Formula & Space group & Functional & Result \\
\hline
K3La3USe8 & R-3m & r2SCAN+rVV10 & average K Bader charge 0.81 e; average La Bader charge 1.86 e; average U Bader charge 2.00 e; average Se Bader charge -1.25 e \\
LiO$_3$V & Pnma, orthorhombic & r²SCAN & net spin moment 0.00 μB per atom \\
Au$_3$Ca$_3$Mg & Cmcm, orthorhombic & r²SCAN & plasma frequency ω$_p$ 3.94 eV; root-mean-square Fermi velocity 5.18 ×10⁵ m/s; ρλ 18.6 ×10⁻¹⁶ Ω m²; lowest plasma frequency ω$_p$ 2.95 eV; maximum Drude plasma frequency 4.71 eV; ρ × λ (best axis) 14.8 ×10⁻¹⁶ Ω m² \\
pyrochlore Nd$_2$O$_7$Sn$_2$ & - & r²SCAN & volume 13.6 Å³ per atom \\